Computed values

| formula | space group | system | functional | remark | top zone-centre optical mode [1/cm] |
|---|---|---|---|---|---|
| SrRbH2F | P4/mmm | with the lattice vectors of RbCaH2F | DFT-LDA | without LO-TO splitting | 1527 |